DFT results

With HSE06, we obtain for tetragonal NH4InCl4 (space group I41/a, no. 88) a calculated VBM–CBM gap of 5.11 eV. Calculations on cubic Ir (100) on orthorhombic Sb2S3 (100) with r2SCAN+rVV10 (remark: this method failed a lab check: work of separation) yield an ideal work of separation of 2.20 J/m2. With r2SCAN+rVV10, we obtain for the (010) surface of K2SnCl6 (space group P21/c) (ending in Cl over Cl, from the bulk band edges) a valence band maximum below the vacuum level of 7.84 eV. With r2SCAN, we obtain for rhombohedral Ta2CoAl3 (space group R-3m, no. 166) (-0.5% uniaxial strain along [11-20]) a lowest optical-branch frequency at the BZ center (negative for an imaginary mode) of 112.5 1/cm. With HSE06, we obtain for monoclinic SrFeOS (space group P21/m, no. 11) a calculated VBM–CBM gap of 2.65 eV. Calculations on YPt2AlSi (space group P4/nmm) with r2SCAN yield a 450 nm reflectance of 35 %, a 550 nm reflectance of 51 %, a 633 nm reflectance of 57 % and a 650 nm reflectance of 59 %. Calculations on orthorhombic Ba2YInS5 (space group Cmc21, no. 36) with r2SCAN+rVV10 shifted to the HSE06 gap yield a refractive index n (λ → ∞) of 2.31, a high-frequency dielectric constant ε∞ of 5.34, a refractive index at 589 nm of 2.43, a zero-frequency electronic birefringence Δn(0) of 0.038, a double refraction for 589 nm light of 0.048 and a threshold energy for direct absorption of 1 per micrometer of 2.83 eV. Calculations on CuMnIn2Te4 (space group I-42m) with r2SCAN+rVV10 yield a F_vib(50 K) of 18 meV per atom, a F_vib(100 K) of 9 meV per atom, a F_vib(200 K) of -22 meV per atom, a F_vib(298 K) of -66 meV per atom, a F_vib(600 K) of -242 meV per atom and a F_vib(1000 K) of -536 meV per atom. With r2SCAN, we obtain for Ga and Si on each other's sites in Ca3Ga2Si3O12 garnet (charge: 0) a formation energy of a close antisite pair of 1.53 eV. With r2SCAN, we obtain for tetragonal LaZn2Si2 (space group I4/mmm, no. 139) an electronic DOS at the Fermi energy of 0.35 per eV per atom. With r2SCAN, we obtain for La5Rh2Au5 (space group C2/m) a La 5d contribution to N(EF) in states per eV per La atom of 0.77, a La 4f contribution to N(EF) in states per eV per La atom of 0.079, a Rh 4d contribution to N(EF) in states per eV per Rh atom of 0.27 and an Au 5d contribution to N(EF) in states per eV per Au atom of 0.055. With r2SCAN+rVV10, we obtain for monoclinic In(TeO3)F (space group P21/c, no. 14) a maximum phonon wavenumber of 734 1/cm, a maximum ωLO(Γ) of 734 1/cm, a first moment of the normalized phonon density of states of 322 1/cm, a θD (from mean phonon frequency) of 618 K, a max. phononic bandgap width of 43 1/cm and an energy of zero-point lattice vibrations of 59.9 meV per atom. With r2SCAN, we obtain for trigonal LaAlIrO6 (space group P-31c, no. 163) (at 600 K) a median mean free path Λ of thermal energy carriers of 8.0 nm, a median phonon group velocity (heat-carrying modes) of 2.7 km/s and a median lifetime of heat-carrying phonons of 3.3 ps. With r2SCAN, we obtain for monoclinic Na2Ce2CrS6 (space group C2/m, no. 12) a net spin moment of 0.36 μB/atom. Calculations on ordoñezite (zinc antimonate) (at 600 K) with r2SCAN yield a median mean free path Λ of thermal energy carriers of 30 nm, a median phonon group velocity (heat-carrying modes) of 3.7 km/s and a median lifetime of heat-carrying phonons of 7.0 ps. With r2SCAN, we obtain for tetragonal Sr2CaMg3 (space group P4/mmm, no. 123) an optical dielectric constant (real part, 633 nm) of -4.8 and an ε″(633 nm) of 11. Calculations on Ta4Nb4Rh (space group I4/mmm) with r2SCAN yield an electric field gradient Vzz at Ta of 3.94 ×10²¹ V/m², a η of the EFG at Ta of 0.42, a size of the Ta NMR quadrupolar coupling CQ of 302 MHz, a highest nuclear quadrupole resonance frequency of tantalum of 63.6 MHz, an electric field gradient Vzz at Nb of 4.23 ×10²¹ V/m² and a η of the EFG at Nb of 0.13. Calculations on the monoclinic TaNbWMo3(100) surface (space group P21/m, no. 11) (13.5 Å film) with vdW-DF2 yield a calculated VBM–CBM gap of 0.00 eV. With r2SCAN, we obtain for Pd4Au3In (space group I4/mmm) a density of 14.29 g/cm3, an energy relative to the most stable decomposition products of 10 meV per atom, an E_coh per atom of 3.94 eV atom⁻¹ and a DOS(EF) of 0.27 per eV per atom. With r2SCAN+rVV10, we obtain for K2CaMgAs2 (space group P-4m2) a calculated direct band gap of 1.80 eV. Calculations on the point defect Cl_O in orthorhombic MgZn3O4 (space group Pmn21, no. 31) (site 2a at 0 0.17 0.62, in the growth that favours it most) with r2SCAN with HSE06 band edges yield a formation energy with the Fermi level at midgap of -0.18 eV. With HSE06, we obtain for the orthorhombic GaAlNP(110) surface (space group Pmc21, no. 26) (15.2 Å film) a calculated min. direct gap of 1.837 eV. With r2SCAN+rVV10, we obtain for non-crystalline (In2O3)0.429(SnO2)0.429(ZnO)0.143 (remark: a learned potential made the glass) a harmonic vibrational heat capacity per unit mass at 500 K of 0.430 J/g·K and a harmonic vibrational heat capacity per unit mass at 600 K of 0.443 J/g·K. With r2SCAN+rVV10, we obtain for cubic Ti3Sn (space group Pm-3m, no. 221) a cell volume per atom of 18.2 Å³/atom.